At the PBEsol level, černýite (Cu2CdSnS4) shows a cell volume V (16 atoms) of 332.1 Å³ and a volume per atom of 20.75 Å³.
According to PBEsol, ZnAs2 (Pna21) has a unit cell volume (12 atoms) of 277.2 Å³.
At the PBE level, Rb3AuSe2 (R-3c, #167) shows a volume of the unit cell (hexagonal axes) of 1463 Å³ and a number of atoms in the cell of 36.
At the r2SCAN level, KSbP2S6 (P21) shows a cell volume of 513.4 Å³ and a number of formula units Z of 2.